Calculated properties

At the r2SCAN level, In₂ScY₆ (C2/m) (remark: metallic, and in good metals electrons carry most of the heat) shows a B/G of 1.78, a compressional wave velocity of 4.17 km/s, a shear sound velocity of 2.36 km/s, a Debye sound velocity v_D of 2.63 km/s, a θ_D of 253 K and a minimum phonon thermal conductivity of 0.52 W/m-K.
At the HSE06 level, the point defect Li(Be) in Be₂SrN₂ (I4/mcm) (remark: further charges may be stable) shows a trap level E_t − E_v (0/-1) of 0.81 eV and a trap depth E_c − E_t (0/-1) of 2.26 eV.
At the r2SCAN+rVV10 level, Cr₂AlC(0001) deposited on LaCu₂(0001) shows a work of separation of 3.76 J m⁻², a shortest interatomic distance across the interface of 2.37 Å and a Φ(Cr₂AlC) − Φ(LaCu₂) of 0.416 eV.
According to r2SCAN with HSE06 band edges, the point defect Sb(Te) in Zn₃Ca₃Te₂O₁₂ garnet (remark: further charges may be stable) has an unpaired-electron count n_unp at a net charge of 0 of 1 and an unpaired-electron count n_unp at a net charge of -1 of 0.00.